Simulation summary

## Rb3NdTm2Se6 in C2/m
r2SCAN+rVV10 shifted to the HSE06 gap results
n(589 nm, E ⊥ ab): 2.31
n_b(589 nm): 2.45
n (E ∥ a, λ = 589 nm): 2.46

## C22H30CoN12O8 in P-1, No. 2
r2SCAN+rVV10 shifted to the HSE06 gap results
index of refraction at 589 nm along a principal axis tilted 46° from b: 1.55
n(589 nm) nearly ⊥ bc: 1.72
refractive index at 41° from [001] at a wavelength of 589 nm: 1.78

## BaSr2In2O6 in I4/mmm, No. 139
r2SCAN shifted to the HSE06 gap results
refractive index perpendicular to the c axis at 589 nm: 2.03
refractive index at 589 nm for light polarized along c: 1.98

## C14H20MnN2O14 in P-1
r2SCAN+U+rVV10 shifted to the HSE06 gap results
refractive index at 589 nm nearly normal to the ac plane: 1.49
refractive index n at 42° from [100] (λ = 589 nm): 1.86
refractive index at 44° from [001] at a wavelength of 589 nm: 1.95

## NaCdCl3 in R-3, No. 148
r2SCAN+rVV10 shifted to the HSE06 gap results
refractive index perpendicular to the c axis at 589 nm: 1.77
refractive index at 589 nm for light polarized along c: 1.75

## ScGa3N4 in Cm, No. 8
r2SCAN shifted to the HSE06 gap results
refractive index at 30° from [001] at a wavelength of 589 nm: 2.37
n_b(589 nm): 2.39
refractive index n at 58° from [100] (λ = 589 nm): 2.40

## Nb3I7Br in Cm, No. 8
r2SCAN+rVV10 shifted to the HSE06 gap results
n(589 nm, E ⊥ ab): 2.76
n_b(589 nm): 3.36
n (E ∥ a, λ = 589 nm): 3.48

## La2NiSnO6 in P21/c, No. 14
r2SCAN+U shifted to the HSE06 gap results
RI at 589 nm (close to the ab-plane normal): 2.08
index of refraction at 589 nm along a principal axis tilted 5° from b: 2.09
refractive index n at 7° from [100] (λ = 589 nm): 2.10

## antimony sulfochloride in Pnma, No. 62
r2SCAN+rVV10 shifted to the HSE06 gap results
n (E ∥ a, λ = 589 nm): 2.67
n_b(589 nm): 3.12
refractive index at 589 nm for light polarized along c: 2.96

## Hf2N2S in P-3m1, No. 164
r2SCAN shifted to the HSE06 gap results
refractive index perpendicular to the c axis at 589 nm: 2.85
refractive index at 589 nm for light polarized along c: 2.86

## Rb2K3IO6 in C2/m, No. 12
r2SCAN shifted to the HSE06 gap results
refractive index n at 8° from [100] (λ = 589 nm): 1.70
n_b(589 nm): 1.71
RI at 589 nm (close to the ab-plane normal): 1.72

## Rb2NaCoF6 in Immm
r2SCAN+U shifted to the HSE06 gap results
n (E ∥ a, λ = 589 nm): 1.53
n_b(589 nm): 1.52
refractive index at 589 nm for light polarized along c: 1.51